Computed values

formula  symmetry  case  method  remark  γ [mJ/(mol K²)]  experiment
yttrium nickelate (YNiO₃)  Pnma  -  PBEsol+DMFT  -  13.420  -
PtNi2  I41/amd  (001) surface, 11.0 Å film  PBEsol+DMFT  doubtful: the k-mesh, or the interpolation on it, may be too coarse  34.62  -
Heusler ZrNi₂Ga  Fm3̄m  -  PBEsol+DMFT  -  9.788  Sommerfeld coefficient = 17.32 mJ/(mol K²) (Heusler, normal state, superconductivity suppressed by field, low-temperature specific heat)
PdTeSe  Pmn2₁  -  PBEsol+DMFT  -  2.778  -
Ti₂NiGa  P4/mmm  -  PBEsol+DMFT  -  10.372  -
TaNb2WS8  P-6m2  -  PBEsol+DMFT  -  20.38  -
Sc₃CoIn₂  P4/mmm  +1.2% equibiaxial strain in (110)  PBEsol+DMFT  -  16.104  -
Ca4Ni4Al  C2/m  -  PBEsol+DMFT  -  14.409  -
NbVFe  P4/mmm  1 + 1 superlattice  PBEsol+DMFT  -  19.683  -
Fe₄CoMn₄  I4/mmm  -  PBEsol+DMFT  -  67.770  -
WMoPt₂  I4/mmm  -  PBEsol+DMFT  -  7.576  -
Rh₃Au₅  I4̄m2  -  PBEsol+DMFT  -  26.896  -